Simulation summary

Compound  Space group  System  Theory  Remark  Result
4H-SiC  P63mc  Si on C's site next to interstitial O  r²SCAN  the host may rearrange around Si_C–O_i(+4); Si_C–O_i(+4) may not be converged  metastable transition level above valence band (+4/+3) -0.04 eV
Si2N2O  Cmc2_1  oxygen divacancy  HSE06  -  metastable transition level above valence band (+3/+2) 0.02 eV; metastable transition level below conduction band (+3/+2) 6.59 eV; metastable transition level above valence band (+2/+1) 1.63 eV; metastable transition level below conduction band (+2/+1) 4.98 eV; metastable transition level above valence band (+1/0) 0.95 eV; metastable transition level below conduction band (+1/0) 5.66 eV
monoclinic ZrO2  -  defect pair of a substitutional Ca impurity at the Zr site and a substitutional C impurity at the O site  r²SCAN  -  metastable transition level above valence band (+4/+3) 2.52 eV; metastable transition level above valence band (0/-1) 2.73 eV; metastable transition level above valence band (-2/-3) 2.95 eV; metastable transition level above valence band (-3/-4) 2.98 eV
baddeleyite-type HfO2  -  defect pair of a substitutional S impurity at the O site and a substitutional Al impurity at the Hf site  HSE06  a level of Al_Hf–S_O may be missing  metastable transition level above valence band (+1/0) 2.72 eV; metastable transition level below conduction band (+1/0) 2.97 eV; metastable transition level above valence band (0/-1) 1.75 eV; metastable transition level below conduction band (0/-1) 3.94 eV